First-principles data

At the r2SCAN+rVV10 with HSE06 band edges level, a carbon atom occupying a bismuth lattice site (C_Bi) in Ba₂MgBi₂ in Cmc2₁ (site 4a at 0 0.17 0.73) shows an acceptor ionization energy (0/-) of 0.47 eV and an E_CBM - E(0/-) of 0.48 eV.
At the DFT-r2SCAN level, HfZr₃O₈ in P1̄ shows an energy separation between the two highest valence bands of 0.13 eV.